With DFT (r2SCAN), we obtain for Ga3AlO6 [P21/c] a conventional cell volume of 406.8 Å³, a number of atoms in the cell of 40 and a volume per atom of 10.17 Å³.
Calculations on MgCo3O4 [P3m1] with DFT-PBEsol (remark: not the ground state) yield a unit cell volume (8 atoms) of 89.99 Å³.
With DFT (r2SCAN), we obtain for CdHg3S3Te [Pmn21] a unit-cell volume of 448.5 Å³ and a number of formula units Z of 2.
Calculations on Zr6AuTe2 [P-62m] with DFT (r2SCAN) yield a unit cell volume (9 atoms) of 200.1 Å³.
Calculations on molybdenum(IV) telluride (MoTe2) [P21/m] with r2SCAN+D3(BJ) yield a cell volume V (Z = 4) of 308.7 Å³.
Calculations on PbSnOCl2 [Pmmn] with SevenNet-0 (machine-learned potential) yield a cell volume (Z = 4) of 516.6 Å³.
With DFT-PBEsol, we obtain for AlGa3P2As2 [Cm] a volume of the unit cell (16 atoms) of 342.9 Å³ and a volume per atom of 21.43 Å³.
Calculations on CuInSn [F-43m] with PET-MAD-S 1.6 (machine-learned potential) yield a unit cell volume of 256.4 Å³ and a number of formula units Z of 4.
Calculations on FeNb2S6 [Cm] with BEEF-vdW yield a volume of the conventional unit cell (Z = 2) of 354.8 Å³.
With hybrid DFT (HSE06), we obtain for PbCd3Se2Te2 [Cm] a unit-cell volume of 537.2 Å³ and a number of formula units Z of 2.
Calculations on Cs4PdPtTe4 [C2/m] with TPSS yield a cell volume of 787.0 Å³, a number of atoms in the cell of 20 and a volume per atom of 39.35 Å³.
Calculations on Ag2AuIn [P4/mmm] with SevenNet-0 (machine-learned potential) yield a cell volume V (Z = 1) of 75.74 Å³.